First-principles data

[HSE06+SOC] ordered Cd0.5Zn0.5S [P-4m2], negative charge carriers (e⁻): highest power factor over relaxation time (300 K) = 1.8 ×10¹⁰ W/(m K² s), highest power factor over relaxation time (600 K) = 4.8 ×10¹⁰ W/(m K² s), highest power factor over relaxation time (900 K) = 8.6 ×10¹⁰ W/(m K² s)
[PBEsol+D3(BJ)] ZnInGaSe3Te [P1], +2.4% [100] uniaxial strain: electron effective mass = 0.13 m_e